Computed values

InPt$_{2}$Ca$_{2}$ (C2/c) by r2SCAN+rVV10, with faces that a learned potential relaxed and DFT didn't -> formation energy of a 5 nm particle, from slabs that a learned potential relaxed and DFT didn't -0.750 eV per atom
Sm₂NiSiF₂ (P6₃/mmc) by r2SCAN, with faces that a learned potential relaxed and DFT didn't -> formation energy of a 5 nm particle, from slabs that a learned potential relaxed and DFT didn't -2.240 eV per atom